Calculated properties

YCo2Al3 (space group Cmcm, orthorhombic)
functional: DFT-r2SCAN
energy above hull: 82 meV/atom
cohesive energy: 4.49 eV/atom
states at Fermi level: 0.60 per eV per atom
unenhanced Sommerfeld coefficient: 8.46 mJ/(mol K²)
density: 5.05 g/cm³